Crystal & Symmetry & Functional & Result \\
\hline
NbRhPdAu & I$\bar{4}$m2 & r²SCAN & resistivity times mean free path along worst axis 15.6 ×10⁻¹⁶ Ω m² \\
Zn$_3$Al$_{12}$Ge & P4/mmm & r²SCAN & resistivity times mean free path along worst axis 7.48 ×10⁻¹⁶ Ω m² \\
Y5SiSe5 & C2/m & r2SCAN+rVV10 & resistivity times mean free path along worst axis 48.0 ×10⁻¹⁶ Ω m² \\
LaPdAl4Ge2 & R-3m & r²SCAN & resistivity times mean free path along worst axis 65.4 ×10⁻¹⁶ Ω m² \\
Sc$_2$Sb & P4/nmm & r²SCAN & resistivity times mean free path along worst axis 56.9 ×10⁻¹⁶ Ω m²; spin polarisation of current 7 % \\
LaMgRu & P$\bar{6}$2m & r²SCAN & resistivity times mean free path along worst axis 28.7 ×10⁻¹⁶ Ω m² \\
ordered Zr$_{0.5}$Ti$_{0.5}$Ga & Pmmm & r²SCAN & resistivity times mean free path along worst axis 20.3 ×10⁻¹⁶ Ω m² \\
Hf$_2$ZrCoCu$_2$Al$_3$ & Amm2 & r²SCAN & resistivity times mean free path along worst axis 22.4 ×10⁻¹⁶ Ω m² \\
Y$_2$RhAuC & P4/mmm & r²SCAN & resistivity times mean free path along worst axis 23.1 ×10⁻¹⁶ Ω m² \\
BaPt$_2$Ge$_2$ & I4/mmm & r²SCAN & resistivity times mean free path along worst axis 35.7 ×10⁻¹⁶ Ω m² \\
Sc$_2$ZrGa$_9$ & P4/mmm & r²SCAN & resistivity times mean free path along worst axis 12.0 ×10⁻¹⁶ Ω m² \\
Zr2B & Cmcm & r²SCAN & resistivity times mean free path along worst axis 28.4 ×10⁻¹⁶ Ω m² \\